[PET-OMat-S (machine-learned potential)] sodium carbide (space group Fm-3m, no. 225): unit-cell volume (8 atoms) = 157.2 Å³
[r2SCAN] LiLa2OsO6 (space group P21/c): cell volume V = 248.6 Å³, number of formula units Z = 2
[r2SCAN] Sc4AsTe4 (space group C2/m, no. 12): unit cell volume (18 atoms) = 478.1 Å³
[r2SCAN] rock-salt HfC (space group Fm-3m): cell volume V (Z = 4) = 99.93 Å³
[optB88-vdW] Rb2Zr2O5 (space group P4/mmm, no. 123): cell volume V (Z = 1) = 152.3 Å³
[PET-OMAD-S (machine-learned potential)] SrPtCu4 (space group P-6m2, no. 187): cell volume = 95.53 Å³, number of formula units Z = 1
[r2SCAN] CaTaO2 (space group C2/m): cell volume V (8 atoms) = 94.24 Å³
[HSE06] palladium(II) selenide (space group P4_2/mbc, no. 135): cell volume V = 956.2 Å³, number of formula units Z = 24, volume per atom = 19.92 Å³
[SCAN] Ta5Ru3 (space group Cmmm): unit cell volume = 253.0 Å³, number of atoms in the cell = 16
[r2SCAN] NbW8 (space group R-3): unit cell volume (hexagonal axes, 27 atoms) = 434.7 Å³
[vdW-DF2] SnGe (space group F-43m, no. 216): unit cell volume = 271.2 Å³, number of formula units Z = 4, volume per atom = 33.90 Å³
[r2SCAN+rVV10] BaMg5Sb4 (space group I-4m2): unit cell volume = 596.8 Å³, number of formula units Z = 2, volume per atom = 29.84 Å³
[r2SCAN] Cs16Ag8Bi7AuCl48 (space group I4/mmm, no. 139): conventional cell volume (Z = 2) = 5003 Å³
[Stillinger-Weber (force field)] Zn7S3Se4 (space group Imm2, no. 44): volume of the conventional unit cell (28 atoms) = 603.2 Å³
[PET-OMat-S (machine-learned potential)] Ti2HfIr2CoAl2 (space group P-4m2) (remark: doubtful: it relaxed to a cell whose proportions differ from the given one's by over 8%): volume of the unit cell = 121.3 Å³, number of formula units Z = 1
[r2SCAN+rVV10] BeNiS2 (space group P-4m2, no. 115): volume of the unit cell (8 atoms) = 119.4 Å³, volume per atom = 14.93 Å³
[r2SCAN] CaNiPt2Al2 (space group Cmmm): cell volume = 199.1 Å³, number of atoms in the cell = 12
[r2SCANh] LiFe(SO4)F (space group P-1): cell volume = 702.1 Å³, number of atoms in the cell = 64
[PBEsol] SrAlNbO5 (space group C2/c, no. 15): unit cell volume = 423.2 Å³, number of atoms in the cell = 32, volume per atom = 13.22 Å³
[BEEF-vdW] TiNbV2N4 (space group P3m1): unit cell volume = 89.36 Å³, number of formula units Z = 1
[r2SCAN+rVV10] Ac4TeSeS4 (space group P2_1/m, no. 11): unit cell volume = 592.6 Å³, number of formula units Z = 2
[r2SCAN+D3(BJ)] AgSeSTaO7 (space group Ama2, no. 40): cell volume = 603.4 Å³, number of atoms in the cell = 44
[AM05] CsCl-type CsI (space group Pm-3m): unit cell volume (2 atoms) = 98.31 Å³
[r2SCAN+rVV10] melilite-type Sr2ZnGe2O7: unit cell volume (Z = 2) = 350.9 Å³
[HSE06] Pt2NiCoAl6 (space group P3m1, no. 156): volume of the unit cell (Z = 1) = 146.9 Å³
[r2SCAN] HfNi4 (space group I4/m, no. 87): unit cell volume = 122.8 Å³, number of atoms in the cell = 10
[MACE-MPA-0 (machine-learned potential)] ordered Sc0.5Ga0.5N (space group P4/mmm, no. 123): cell volume = 43.27 Å³, number of atoms in the cell = 4, volume per atom = 10.82 Å³
[PBE] Mg2CdZnTe4 (space group Pm, no. 6): conventional cell volume = 269.1 Å³, number of formula units Z = 1
[PET-OMat-S (machine-learned potential)] RbMnS2 (space group I-4m2) (remark: not the ground state): unit-cell volume = 200.8 Å³, number of atoms in the cell = 8
[PBEsol] Ca2Sn3Al (space group Cm, no. 8): unit cell volume = 312.5 Å³, number of formula units Z = 2
[r2SCAN] Pd4In3Al (space group Pm-3m, no. 221): unit cell volume = 154.0 Å³, number of formula units Z = 1
[HSE06] IrPdNi2Si2 (space group P4mm, no. 99): unit cell volume (Z = 1) = 73.29 Å³